1. Cr2O5 [P-1]: r²SCAN+U+rVV10 magnetic moment 0.00 μB per atom
2. AcMnPtO6 [P312]: r2SCAN meta-GGA Curie temperature 191 K, molecular-field ordering temperature 227 K, paramagnetic Curie–Weiss temperature 227 K, magnon band width 79 meV
3. LaAsO [P21/m, No. 11]: r2SCAN meta-GGA electronic density of states at the Fermi level N(EF) 0.14 per eV per atom
4. Tl3NbS4 [I-43m, No. 217]: r²SCAN+rVV10 compression modulus 28 GPa
5. HfTi2Al [Cmcm, No. 63]: r2SCAN meta-GGA volume scaling exponent of the magnetic moment 9.69, hydrostatic bulk modulus 109 GPa
6. Nb3SbC [Cmcm, No. 63]: PET-OMat-S (machine-learned potential) compression modulus 160 GPa
7. RbNa2PSe4 [P-421c, No. 114]: HSE06 hybrid DFT calculated smallest valence-to-conduction band separation at the same k-point 2.41 eV, calculated E_gap with SO coupling 2.38 eV
8. CaLaAu4Zn2 [P4/mmm, No. 123]: r2SCAN meta-GGA reflectance at 450 nm 62 %, reflectance at 550 nm 73 %, reflectance at 633 nm 76 %, reflectance at 650 nm 77 %
9. Sr3YMg4 (101) surface [P4/mmm, No. 123], outermost layer Sr, subsurface Sr: r2SCAN meta-GGA workfunction 2.76 eV
10. W2NiIr [Pmm2, No. 25]: r2SCAN meta-GGA volume per atom 14.1 Å³ per atom
11. Sr2Hf3O8 [C2/m, No. 12], H_i center: HSE06 hybrid DFT E(+/−) - E_VBM 4.31 eV, E_CBM - E(+/−) 1.64 eV
12. ordered Ba0.5Ca0.5Sb2 [Pm, No. 6]: r²SCAN+rVV10 Ba 5d projected DOS at the Fermi level (states/eV per Ba atom) 0.045, Ca 3d projected DOS at the Fermi level (states/eV per Ca atom) 0.037, Sb 5s projected DOS at the Fermi level (states/eV per Sb atom) 0.006, Sb 5p projected DOS at the Fermi level (states/eV per Sb atom) 0.049
13. BaHgBr4 [I41/a, No. 88]: r²SCAN+rVV10 formation energy relative to the convex hull 34 meV atom⁻¹, crystal binding energy relative to isolated atoms 3.00 eV atom⁻¹, crystal density 5.28 g cm⁻³, ΔEf with SOC -1.512 eV atom⁻¹
14. ordered Cd0.5Zn0.5Te0.25Se0.75 [C2, No. 5]: r²SCAN+rVV10 and r²SCAN maximum TSM electromechanical coupling k² 0.6 %, highest e31,f under substrate clamping 0.13 C/m2, maximum thin-film energy harvesting figure of merit 0.2 GPa
15. PtCuZnAl [F-43m, No. 216]: r2SCAN meta-GGA 3p-projected electron count per Al site in the occupied bands 2.8, Al 3p-band center vs. EF (occupied states) -4.40 eV
16. Pb2B5O9Br [Pnn2]: r2SCAN meta-GGA elastic stiffness C11 136 GPa, elastic stiffness C12 24.9 GPa, elastic stiffness C13 41.2 GPa, elastic stiffness C22 119 GPa, elastic stiffness C23 54.2 GPa, elastic stiffness C33 188 GPa
17. YPS4 [I41/acd], Y vacancy, site 8a at 0 0.25 0.38, in the growth that favours it most: r²SCAN with HSE06 band edges (remark: further charges may be stable) defect formation energy of the +1 charge state for EF at the valence band edge 0.93 eV, defect formation energy of the 0 charge state for EF at the valence band edge 2.47 eV, defect formation energy of the -1 charge state for EF at the valence band edge 3.33 eV, defect formation energy of the -2 charge state for EF at the valence band edge 4.84 eV, defect formation energy of the -3 charge state for EF at the valence band edge 6.39 eV
18. B4P2AsSb [Amm2, No. 38]: DFT (PBEsol) longitudinal acoustic velocity (polycrystalline average) 8.150 km/s, polycrystalline shear wave velocity 5.195 km/s, Debye temperature derived from elastic moduli 714.0 K
19. Ba2Au3Zn4Bi [P-4m2, No. 115]: r2SCAN meta-GGA shear modulus of elasticity 16.1 GPa, E 44.3 GPa, Poisson ratio 0.38, crystal density 9.31 g cm⁻³, hydrostatic bulk modulus 60.9 GPa, elastic anisotropy index Aᵁ 0.46
20. h-BN [P63/mmc, No. 194], V_N center, in the growth that favours it most: r²SCAN+rVV10 with HSE06 band edges defect formation energy at mid-gap 4.82 eV
21. Nb2ZnAl3 [P63/mmc, No. 194]: r2SCAN meta-GGA shear modulus of elasticity 112 GPa, E 269 GPa, Poisson ratio 0.21, crystal density 5.96 g cm⁻³, hydrostatic bulk modulus 154 GPa, elastic anisotropy index Aᵁ 0.01
22. Sr4Nb3O10 [I4/mmm, No. 139]: G₀W₀@r²SCAN G0W0 band narrowing at the Fermi level (r2SCAN starting point) 5 %, occupied band width W_occ (G0W0 starting from r²SCAN) 1.28 eV, G0W0 quasiparticle weight at the Fermi level (r2SCAN starting point) 0.616
23. Ga2Al3NSb4 [R3m, No. 160]: SevenNet-l3i5 (machine-learned potential) lowest zone-center optical phonon frequency (negative if imaginary) -310.0 cm-1
24. Na3As-type Rb3Sb: r²SCAN+SOC (remark: The undoped crystal's own electrons and holes change the coefficient by 10 μV/K or more up to 10¹⁹ per cm³ at 600 K and up to 10²⁰ at 900 K, and the second set's often at heavier doping and lower temperature too. Those values, of which some even have their sign reversed, hang on the gap, and on giving electrons and holes the same relaxation time. r2SCAN usually makes a gap too narrow. HSE06 gives these bands a gap of 0.59 eV) conductivity-to-relaxation-time ratio (undoped, a direction, 300 K) 0.00091 ×10¹⁸ per Ω m s, conductivity-to-relaxation-time ratio (undoped, a direction, 600 K) 0.17 ×10¹⁸ per Ω m s, conductivity-to-relaxation-time ratio (undoped, a direction, 900 K) 1.1 ×10¹⁸ per Ω m s, intrinsic electrical conductivity in the c direction divided by the relaxation time at room temperature 0.0012 ×10¹⁸ per Ω m s, intrinsic electrical conductivity in the c direction divided by the relaxation time at 600 K 0.23 ×10¹⁸ per Ω m s, intrinsic electrical conductivity in the c direction divided by the relaxation time at 900 K 1.4 ×10¹⁸ per Ω m s